DFT results

r2SCAN meta-GGA gives a (111) slab of orthorhombic CuCaO2 [Cmmm] (top layer half a layer of O, then O and CaCu, from the bulk band edges) a surface ionization energy of 5.11 eV.

r2SCAN meta-GGA predicts that a (10-10) slab of hexagonal InCa2N [P63/mmc] has a work function of 2.35 eV.

r2SCAN+rVV10 predicts that Ru (0001) [P63/mmc] on Ti3Al (0001) [P63/mmc] has a work of separation of 5.58 J/m², a shortest distance across of 2.35 Å and a contact potential of 0.710 eV.

r2SCAN meta-GGA predicts that tetragonal InIr2Sc3 [P4/mmm] has a resistivity times mean free path, ρλ (along c) of 15.55 10⁻¹⁶ Ω m².

r2SCAN+rVV10 gives PdIn2SiSe6 [P-1] a volume of 25.3 Å³ per atom.

r2SCAN+rVV10 predicts that trigonal YbI2 [P-3m1] has a calculated band gap of 0.83 eV.

HSE06 hybrid DFT predicts that orthorhombic TaZr2Si6 [C222] has a density of states within about 0.2 eV of the Fermi level of 0.222 states/eV per atom.

r2SCAN meta-GGA predicts that tetragonal ScGaLi2O4 [I-4] has a formation energy of -2.62 eV per atom.

r2SCAN meta-GGA gives the (100) surface of CaAuInGa [C2/m] (15.6 Å film) a work function of 3.19 eV.

MACE-MPA-0 (machine-learned potential) predicts that tetragonal AlZnZr2 [P4/mmm] (remark: without LO-TO splitting) has a highest zone-center phonon of 268 cm⁻¹.

r2SCAN meta-GGA gives cubic Ga3Ni20B6 [Fm-3m] a vibrational free energy (50 K) of 51 meV/atom, a vibrational free energy (100 K) of 49 meV/atom, a vibrational free energy (200 K) of 38 meV/atom, a vibrational free energy (298 K) of 18 meV/atom, a vibrational free energy (600 K) of -83 meV/atom and a vibrational free energy (1000 K) of -275 meV/atom.

r2SCAN meta-GGA gives trigonal IrSrCsH6 [P312] an electron mass (in the ab plane) of 0.89 m_e and an electron mass (along c) of 0.44 m_e.